Computed values

VNbO₄ in P2₁/c by r²SCAN+D3(BJ) (remark: other calculations of this phase find no net moment) => net moment per formula unit 2.00 μB